NaCd12In (#226), ion: Cd, by: vacancy, directions: 1
functional: a learned potential (on structures that it relaxed and DFT didn't)
migration barrier for Cd by vacancies along the easiest path, by a learned potential: 0.09 eV